Calculated properties

With r2SCAN + SOC, we obtain for Ag$_2$O$_7$S$_2$ in P$\bar{1}$ a valence spin splitting of 0.00 meV, a valence spin splitting coefficient α of 0.00 eV Å, a conduction spin splitting of 0.00 meV and a conduction spin splitting coefficient α of 0.00 eV Å.

Calculations on Cu2GeSSe2 in Cmc21 with HSEsol yield a median energy of the optical transitions of 4.073 eV.

Calculations on p-type conduction in Ge$_2$S$_3$ in Pnma with r2SCAN + SOC (remark: The undoped crystal's own electrons and holes change the coefficient by 10 μV/K or more up to 10¹⁹ per cm³ at 600 K and up to 10¹⁹ at 900 K, and the second set's often at heavier doping and lower temperature too. Those values, of which some even have their sign reversed, hang on the gap, and on giving electrons and holes the same relaxation time. r2SCAN usually makes a gap too narrow. HSE06 gives these bands a gap of 0.99 eV) yield a Seebeck coefficient at 300 K (doping 1e+18 per cm³) of 511 μV/K, a Seebeck coefficient at 300 K (doping 1e+19 per cm³) of 315 μV/K, a Seebeck coefficient at 300 K (doping 1e+20 per cm³) of 136 μV/K and a Seebeck coefficient at 300 K (doping 1e+21 per cm³) of 37 μV/K.

With hybrid DFT (HSE06), we obtain for the neutral Mg$_\text{Ti}$ defect in MgO$_8$Ti$_4$ in I$\bar{4}$m2 (26-atom cell, from the pure elements) (remark: doubtful: it includes the strain energy of another functional's geometry) a defect formation energy of -0.07 eV.

Calculations on orthorhombic perovskite BaTiO$_3$ (010)/hexagonal In$_2$Se$_3$ (10$\bar{1}$0) with r2SCAN+rVV10 yield a work of separation of 0.67 J/m², a shortest distance across of 2.10 Å and an interface dipole of -1.33 eV.

Calculations on Mn$_2$O$_7$Sb$_2$ in Fd$\bar{3}$m (at 300 K) with r2SCAN+U yield a frequency below which heat is carried in 100 nm grains (50%) of 67 cm-1 and a frequency below which heat is carried in 100 nm grains (90%) of 434 cm-1.

With r2SCAN+rVV10, we obtain for full-Heusler Co$_2$MnSn (110)/bcc Cr (110) a work of separation of 4.87 J/m², a shortest distance across of 2.48 Å and a contact potential of -0.23 eV.

With r2SCAN+rVV10, we obtain for CuIrSr$_2$ in R3m an exfoliation energy of 45.7 meV/Å², an exfoliation energy of 178 meV/atom, a layer states at Fermi level of 0.76 per eV per atom, a layer work function of 2.97 eV and a layer net moment of 0.86 μB per formula unit.

Calculations on the Te$_\text{Pb}$ defect in O$_3$PbTe in P4$_1$ with r2SCAN with HSE06 band edges yield a transition level above valence band (+2/0) of 2.51 eV, a transition level below conduction band (+2/0) of 1.31 eV, a transition level above valence band (0/-2) of 2.69 eV and a transition level below conduction band (0/-2) of 1.13 eV.

With r2SCAN+rVV10, we obtain for tetragonal Ga$_2$AsP (100) [zincblende (110)]/tetragonal SnO (001) a work of separation of 0.52 J/m², a shortest distance across of 2.73 Å and an interface dipole of 0.84 eV.

Calculations on LaPd$_5$Y$_4$ in P4/mmm with DFT (r2SCAN) yield a plasma frequency of 5.03 eV, a rms Fermi velocity of 5.88 ×10⁵ m/s, a resistivity times mean free path of 12.0 ×10⁻¹⁶ Ω m², a lowest plasma frequency of 3.88 eV, a highest plasma frequency of 5.52 eV and a resistivity times mean free path along best axis of 10.0 ×10⁻¹⁶ Ω m².

With PBE0, we obtain for CdPbRb$_2$ in Cmcm a theoretical smallest direct gap of 1.180 eV.

With r2SCAN+rVV10, we obtain for K$_2$Mg$_2$S$_2$Se in C2/m a quadrupole coupling size (Mg) of 3.44 MHz, a highest NQR line (Mg) of 0.963 MHz, a field gradient Vzz (Se) of 12.5 ×10²¹ V/m², a field gradient's asymmetry (Se) of 0.81, a field gradient Vzz (S) of -1.65 ×10²¹ V/m² and a field gradient's asymmetry (S) of 0.82.

Calculations on spinel Ga$_2$MgO$_4$ in Fd$\bar{3}$m with DFT (r2SCAN) yield a bulk modulus of 186 GPa. In experiments on it, the bulk modulus is 192 GPa (spinel, single crystal, 298 K, derived from measured elastic stiffnesses).

Calculations on K$_3$LaO$_9$Te$_2$ in P6$_3$/mmc with G0W0 with the Bethe-Salpeter equation (from r2SCAN) yield a theoretical optical gap by G0W0 and the Bethe-Salpeter equation of 4.70 eV, an energy of the lowest direct exciton by G0W0 and the Bethe-Salpeter equation of 4.70 eV and a theoretical binding energy of the exciton that the optical gap counts of 1.02 eV.

Calculations on AuNSr$_2$ in Cmcm with DFT (r2SCAN) yield a density of 6.82 g/cm³, an energy above competing phases of 3 meV/atom, a cohesive energy of 3.70 eV/atom and a states at Fermi level of 0.08 per eV per atom.

Calculations on the Ga$_\text{Be}$ defect in BeO in P4$_2$/mnm with r2SCAN with HSE06 band edges yield an emission width at 300 K (hole capture at charge -1) of 0.99 eV.

With DFT (r2SCAN), we obtain for GeS$_4$Tl$_4$ in Cc a density of 6.55 g/cm³, an energy above competing phases of -26 meV/atom and a cohesive energy of 3.18 eV/atom. Experimentally, GeS4Tl4 (monoclinic) has a density of 6.84 g/cm³ (X-ray density).

With DFT (r2SCAN), we obtain for BaGePt$_3$Si in Cmcm a mean Bader charge (Ba) of 1.41 e, a mean Bader charge (Pt) of -1.15 e, a mean Bader charge (Ge) of 0.49 e and a mean Bader charge (Si) of 1.56 e.

Calculations on Nb$_2$Se$_6$V in P$\bar{1}$ with r2SCAN+rVV10 yield a bulk modulus of 30 GPa.

Calculations on Ba$_6$Se$_5$ in C2/m with r2SCAN+rVV10 yield an elastic constant (C44) of 25.6 GPa, an elastic constant (C55) of 25.9 GPa, an elastic constant (C66) of 19.0 GPa, an elastic constant (C15) of -9.1 GPa, an elastic constant (C25) of 9.1 GPa and an elastic constant (C35) of 0.1 GPa.

Calculations on the (100) surface of Ti6Ni7Al16 in Fm-3m (ending in 4 Al over Ti) with DFT (r2SCAN) yield a work function of 4.29 eV.

Calculations on Cu$_2$Na$_2$PRb$_2$Sb in Pm with DFT (r2SCAN) yield a volume of 26.6 Å³/atom.

Calculations on At$_4$Ca$_3$I$_2$ in P$\bar{1}$ with rVV10 yield a theoretical band gap of 2.96 eV.